DFT results

compound, symmetry, theory, remark, net magnetic moment [μB/formula unit]
RhSCl, P63mc, r2SCAN+D4, -, 0.00
HfPt2, I4/mmm, r²SCAN, -, 0.00
BaIn4, I4/mmm, r²SCAN, -, 0.00
CuAu-I-type MnPd, -, revPBE, not the ground state, 4.40